r²SCAN+rVV10 predicts that 3R-WS₂ has an E_nonpolar − E_polar of 312 meV/atom.

r²SCAN+rVV10 predicts that 3R-MoS2 (R3m) has an E_nonpolar − E_polar of 292 meV/atom.

r²SCAN+rVV10 gives ordered Mg₀.₂Zn₀.₈Te (No. 156) an E_nonpolar − E_polar of 150 meV/atom.